DFT results

We ran DFT-PBEsol on Hf6NO [R-3] and found that its volume of the unit cell (hexagonal axes) is 404.6 Å³ and its number of atoms in the cell is 24. When Cs3Po2Se2Ta [Fmm2] is calculated with revM06, the cell volume V (32 atoms) is 1472 Å³.